Computed values

Task: estimate the HSE result for Cs3Dy3HfS8 (space group R-3m, #166) (remark: 4f levels left out).
Answer: calculated minimum direct band gap 2.73 eV, calculated electronic band gap Eg with SOC included 2.66 eV and calculated minimum vertical band gap in the presence of SOC 2.66 eV

Q: What does r2SCAN+SOC give for Ti2Zr4B3C (space group C2, #5) (at the lattice parameters of Hf2Zr4B3C)?
A: The average DOS within approximately ±0.2 eV of the Fermi level is 0.539 states/eV per atom.

Q: What does r²SCAN give for ordered V2W0.5Mo0.5 (space group F-43m, #216)?
A: The elastic stiffness constant C11 is 366 GPa, the elastic stiffness constant C12 is 173 GPa and the elastic stiffness constant C44 is 88.0 GPa.

Task: estimate the r2SCAN-L result for HfPdCuIn (space group F-43m, #216).
Answer: average DOS within approximately ±0.2 eV of the Fermi level 0.391 states/eV per atom and average band velocity magnitude at EF 5.213 10⁵ m/s

Task: estimate the r2SCAN with HSE06 band edges result for P on S's site in Na6MgS4 (space group P63mc) (site 2b at 1/3 2/3 0.06, in the growth that favours it most).
Answer: defect formation energy at the valence band maximum (q = +3) -1.09 eV, defect formation energy at the valence band maximum (q = +2) -0.39 eV, defect formation energy at the valence band maximum (q = +1) 0.34 eV, defect formation energy at the valence band maximum (q = 0) 1.37 eV and defect formation energy at the valence band maximum (q = -1) 3.25 eV

Task: estimate the PET-OMat-S (machine-learned potential) result for NiPtPdCu (space group F-43m).
Answer: lowest q = 0 optical phonon frequency ν_opt (minus sign if imaginary) 127.8 1/cm

Task: estimate the r2SCAN+SOC result for the (110) surface of Pt3Sn4 (space group C2/m) (8.0 Å film).
Answer: electron work function 4.63 eV

Task: estimate the PBEsol on HSE06 bands+SOC result for holes in A-lanthanum oxide (remark: Along at least one direction, the mobility isn't converged; At their thermal speed the carriers would travel less than 0.5 nm between collisions, so transport in bands, which the calculation assumes, doesn't hold).
Answer: effective density of states (300 K) 69 ×10¹⁹ per cm³, S (model, 1e18 cm⁻³, 300 K) 730 μV K⁻¹, modeled (S²σ)_max at room temperature 9.6 μW/(cm K²), ion-clamped dielectric constant 4.20, total dielectric constant (electronic + ionic) 28.4 and highest phonon energy ħω_max 70 meV

Task: estimate the DFT-LDA result for calcite CaCO3 (space group R-3c) (at 4 GPa).
Answer: calculated min. direct gap 5.139 eV

Q: What does r2SCAN+U give for MgMn2(PO4)2 (space group P-1, #2)?
A: The average QTAIM charge of Mg is 1.78 e, the average QTAIM charge of Mn is 1.60 e, the average QTAIM charge of P is 3.87 e and the average QTAIM charge of O is -1.59 e.

Task: estimate the r²SCAN result for ScHf3Zn8 (space group P3m1, #156).
Answer: saturation magnetisation μ_0M_s 0.22 T and spin polarization at the Fermi level 19 %

Q: What does r²SCAN give for SrClBr (space group Pm, #6)?
A: The a is 5.661 Å, the b-axis lattice constant is 4.701 Å and the unit-cell edge length c is 7.595 Å.

Task: estimate the GGA-PBEsol result for HfPt2 (space group I4/mmm, #139).
Answer: lowest q = 0 optical phonon frequency ν_opt (minus sign if imaginary) 89.88 1/cm

Task: estimate the r²SCAN result for Rh3PuO6 (space group Cmmm, #65).
Answer: Pu spin moment magnitude (with SOC) 3.64 μ_B

Task: estimate the r²SCAN result for ScHfRhPt (space group F-43m, #216).
Answer: Fermi-level DOS projected onto Sc 3d orbitals (per eV per Sc atom) 0.54, Fermi-level DOS projected onto Hf 5d orbitals (per eV per Hf atom) 0.76, Fermi-level DOS projected onto Rh 4d orbitals (per eV per Rh atom) 0.51 and Fermi-level DOS projected onto Pt 5d orbitals (per eV per Pt atom) 0.33

Q: What does r2SCAN+rVV10 give for SrAl2Sb2 (space group R-3m, #166)?
A: The incompressibility is 49 GPa.